Computed values

S$_7$Tb$_5$ (C2/m, No. 12) by r2SCAN -> imaginary part of the interband dielectric function at 0.5 eV 1.4, imaginary part of the interband dielectric function at 0.75 eV 3.7, imaginary part of the interband dielectric function at 1 eV 4.4, imaginary part of the interband dielectric function at 1.25 eV 3.5, imaginary part of the interband dielectric function at 1.5 eV 2.6, imaginary part of the interband dielectric function at 2 eV 1.1
AlCuMg (Cmcm, No. 63) by r2SCAN -> imaginary part of the interband dielectric function at 0.5 eV 50, imaginary part of the interband dielectric function at 0.75 eV 40, imaginary part of the interband dielectric function at 1 eV 30, imaginary part of the interband dielectric function at 1.25 eV 33, imaginary part of the interband dielectric function at 1.5 eV 33, imaginary part of the interband dielectric function at 2 eV 29
VMnIrAl (F-43m) by r2SCAN -> imaginary part of the interband dielectric function at 0.5 eV 0.49, imaginary part of the interband dielectric function at 0.75 eV 0.75, imaginary part of the interband dielectric function at 1 eV 2.6, imaginary part of the interband dielectric function at 1.25 eV 10, imaginary part of the interband dielectric function at 1.5 eV 31, imaginary part of the interband dielectric function at 2 eV 55
Ag$_{12}$Ca$_2$Ga$_5$ (R$\bar{3}$m, No. 166) by r2SCAN -> imaginary part of the interband dielectric function at 3 eV 6.7, imaginary part of the interband dielectric function at 5 eV 4.5